formula  symmetry  system  theory  remark  result  measured
betaII-lithium iron silicate  -  -  r2SCAN+U  -  Neel temperature 8.7 K; MFA critical temperature T_c 16 K; paramagnetic Curie–Weiss temperature -18 K; magnon energy bandwidth 2.4 meV; maximum magnon velocity v_max 1.4 km s⁻¹  Néel temperature 25 K (Pmn21), Curie-Weiss temperature -93.5 K (Pmn21)
RbV5S8  Cm  -  r2SCAN  -  root-mean-square displacement of Rb along one axis at 298 K 0.123 Å; root-mean-square displacement of V along one axis at 298 K 0.082 Å; root-mean-square displacement of S along one axis at 298 K 0.081 Å  -
SrZnCmRuO6  Pc  -  r2SCAN  -  M_tot 0.00 μB per formula unit  -
CsRbH2Te2  Pm  1/1 superlattice  LDA  doubtful: it includes the strain energy of another functional's geometry  formation energy from the elements -0.61 eV atom⁻¹  -
SrGa2Bi  P21/m  -  r2SCAN+rVV10  -  absorptive part of the interband relative permittivity at 3 eV 14; absorptive part of the interband relative permittivity at 5 eV 6.8  -
C13H17BrO3  P21  -  r2SCAN+rVV10  -  average QTAIM charge of C 0.09 e; average QTAIM charge of H 0.14 e; average QTAIM charge of O -1.18 e; average QTAIM charge of Br -0.11 e  -
BaSr3F8  Pm-3m  Li_Sr defect, in the growth regime where the defect forms most readily  r2SCAN with HSE06 band edges  -  defect formation energy of the +1 charge state for E_F at the valence band edge 1.64 eV; defect formation energy of the 0 charge state for E_F at the valence band edge 2.81 eV; defect formation energy of the -1 charge state for E_F at the valence band edge 4.19 eV  -
IrCuIn4  P4/mmm  -  r2SCAN  -  bare conduction-electron plasma energy E_p 6.79 eV; lowest principal unscreened plasma frequency 6.46 eV; lowest volume plasmon energy E_p 12.87 eV; −Re(ε)/Im(ε) at a wavelength of 633 nm 0.76; solar absorptance α_s (opaque) 29 %; luminous transmittance T_lum for a 10 nm thin film 34 %  -
Sr6CdSn(BO3)6  R-3  -  r2SCAN  -  static ε_r 10.8  -
SrGa4Se7  Pmn21  -  r2SCAN with spin–orbit coupling  -  electronic band gap at the r2SCAN+SOC level 2.28 eV  -
Zr4NiSn  P4/mcc  -  r2SCAN  -  ħω_p 2.98 eV; rms Fermi velocity ⟨v_F²⟩^(1/2) 2.88 ×10⁵ m/s; ρλ 17.3 ×10⁻¹⁶ Ω m²; min. plasma freq. 2.43 eV; Drude plasma energy (maximum over directions) 3.86 eV; ρ × λ (best axis) 10.7 ×10⁻¹⁶ Ω m²  -
CoNi5  P-62m  using the CoPd5 cell parameters  PBEsol  -  lowest zone-centre optic mode frequency (negative when imaginary) 69.81 1/cm  -
Fe as an interstitial at the interface of SiO2 on Si(110), graded model  -  1.59×10¹⁴ per cm²  HSE06  an idealized interface; this method failed its lab check  ΔE_seg (bulk Si → interface) 0.01 eV; ΔV_dopant (electron energy, SiO2 − Si) 0.01 eV  -
C8H6N6O5  P-1  -  r2SCAN+rVV10  -  E(VB) − E(VB−1) 0.01 eV  -
Ge5Te6(0001)  R-3m  -  r2SCAN  -  surface energy σ 0.06 J/m^2  -
MgAl2S4  Pnma  Mg on Al's site, site 4a at 0 0 0, in the growth that favours it most  r2SCAN with HSE06 band edges  further charges may be stable  energy of defect formation with the Fermi level at the gap centre -0.17 eV  -
Li3Ho3ZrS8  R-3m  -  HSE06  4f levels left out  computed band gap 2.47 eV  -
Cs2AgAuSe2  P-6m2  -  vdW-DF3-opt1  -  formation energy from the elements -0.72 eV atom⁻¹  -
MgNi2Zn3  P6/mmm  -  r2SCAN  -  nickel 3d density of states at the Fermi energy per eV per nickel atom 0.64; zinc 3d density of states at the Fermi energy per eV per zinc atom 0.013  -
RbCoOsP2  I-4m2  -  r2SCAN  -  Co quadrupolar coupling constant C_Q (absolute value) 7.57 MHz; max. NQR freq. (Co) 1.62 MHz; V_zz at the P nucleus -3.21 ×10²¹ V/m²; η of the EFG at P 0.86  -
Hf4CN3  Amm2  -  SevenNet-l3i5 (machine-learned potential)  -  formation energy from the elements -1.18 eV atom⁻¹  -
Ta2V3Fe  R-3m  -  PET-OMat-S (machine-learned potential)  -  formation energy from the elements -0.21 eV atom⁻¹  -
TaMo3  P4/mmm  -  optPBE-vdW  -  density of states within about 0.4 eV of the Fermi energy 0.558 states/eV per atom  -
Sr3B6O11F2  P21  Va_Sr defect, at (0.44, 0.64, 0.47) on Wyckoff site 2a, growth optimized to form this defect  r2SCAN with HSE06 band edges  -  energy of defect formation with the Fermi level at the gap centre 0.90 eV  -